Within r²SCAN+U, KTlUBr6 (space group #163) is found to have an effective density of valence states at 300 K of 2.3e+20 per cm³, a distance to the next valence band of its spin of 0.00 eV and a distance to the valence top of the other spin of 0.64 eV.